rhombohedral Cr2(PO4)3 [R-3, rhombohedral] was studied in r²SCAN+U, where its mean Bader basin volume V_Bader of Cr equals 6.5 Å^3, its mean Bader basin volume V_Bader of P equals 2.7 Å^3 and its mean Bader basin volume V_Bader of O equals 15.1 Å^3. Within r²SCAN+rVV10, triclinic C12H18O2S [P-1, triclinic] is found to have a mean Bader basin volume V_Bader of C of 8.3 Å^3, a mean Bader basin volume V_Bader of H of 6.3 Å^3, a mean Bader basin volume V_Bader of O of 14.5 Å^3 and a mean Bader basin volume V_Bader of S of 24.2 Å^3. Within r²SCAN+rVV10, triclinic C12H20CuN10O6 [P-1, triclinic] is found to have a mean Bader basin volume V_Bader of Cu of 10.2 Å^3, a mean Bader basin volume V_Bader of C of 8.7 Å^3, a mean Bader basin volume V_Bader of O of 15.5 Å^3, a mean Bader basin volume V_Bader of N of 11.4 Å^3 and a mean Bader basin volume V_Bader of H of 5.0 Å^3. Mn2NbO3(PO4) [Cm] was studied in r²SCAN+U, where its mean Bader basin volume V_Bader of Mn equals 10.8 Å^3, its mean Bader basin volume V_Bader of Nb equals 10.4 Å^3, its mean Bader basin volume V_Bader of P equals 2.8 Å^3 and its mean Bader basin volume V_Bader of O equals 15.1 Å^3. tetragonal Ba2Pt4GaGe3 [P-4m2, tetragonal] was studied in DFT (r2SCAN), where its mean Bader basin volume V_Bader of Ba equals 23.6 Å^3, its mean Bader basin volume V_Bader of Pt equals 24.2 Å^3, its mean Bader basin volume V_Bader of Ga equals 14.8 Å^3 and its mean Bader basin volume V_Bader of Ge equals 16.8 Å^3. monoclinic Ag3Ni2RhO6 [C2/m, monoclinic] was studied in r²SCAN+U, where its mean Bader basin volume V_Bader of Ag equals 17.9 Å^3, its mean Bader basin volume V_Bader of Ni equals 8.2 Å^3, its mean Bader basin volume V_Bader of Rh equals 10.7 Å^3 and its mean Bader basin volume V_Bader of O equals 10.7 Å^3. Within r²SCAN+rVV10, InZr4S8 [R-3m] is found to have a mean Bader basin volume V_Bader of In of 24.6 Å^3, a mean Bader basin volume V_Bader of Zr of 12.6 Å^3 and a mean Bader basin volume V_Bader of S of 30.0 Å^3. Within DFT (r2SCAN), cubic NbNiCuIn [F-43m, cubic] is found to have a mean Bader basin volume V_Bader of Nb of 14.8 Å^3, a mean Bader basin volume V_Bader of Ni of 14.3 Å^3, a mean Bader basin volume V_Bader of Cu of 13.6 Å^3 and a mean Bader basin volume V_Bader of In of 16.7 Å^3.